Computed values

1. PdRh2LaB [P4/mmm]: r2SCAN meta-GGA La 5d PDOS at E_F (states/eV/La atom) 0.047, La 4f PDOS at E_F (states/eV/La atom) 0.011, Rh 4d PDOS at E_F (states/eV/Rh atom) 0.11, Pd 4d PDOS at E_F (states/eV/Pd atom) 0.070, B 2p PDOS at E_F (states/eV/B atom) 0.17